* Pb3ZnS4 (#166): DFT (PBEsol) unit cell volume (hexagonal axes, Z = 3) 551.4 Å³
* BiGd4SbO4 (#123): HISS unit cell volume 205.8 Å³, number of atoms in the cell 10
* rock salt thorium monocarbide: r2SCAN meta-GGA unit cell volume (8 atoms) 154.3 Å³
* Cs4PbCl6 (R-3c): r²SCAN+rVV10 unit cell volume (hexagonal axes, 66 atoms) 2440 Å³
* Ga5P2As3 (R3m): GFN1-xTB (tight binding) unit cell volume (hexagonal axes) 700.0 Å³, number of formula units Z 3
* SnCd2S3 (#15): r2SCAN meta-GGA unit cell volume (24 atoms) 520.5 Å³
* Ta3WZr2 (#166): PET-OMat-S (machine-learned potential) unit cell volume (hexagonal axes, Z = 3) 360.2 Å³
* Zn3BeSe2Te2 (#25): PET-MAD-S 1.6 (machine-learned potential) unit cell volume (8 atoms) 192.5 Å³
* GaSc2YN4 (#6): SevenNet-0 (machine-learned potential) unit cell volume 112.9 Å³, number of atoms in the cell 8, volume per atom 14.11 Å³
* half-Heusler LuNiSb (F-43m): AM05+U unit cell volume (12 atoms) 230.4 Å³
* InZnLa (#186): PET-MAD-S 1.6 (machine-learned potential) unit cell volume 153.7 Å³, number of atoms in the cell 6, volume per atom 25.62 Å³
* Al6Au2Pt (#140): r2SCAN meta-GGA unit cell volume (Z = 4) 606.6 Å³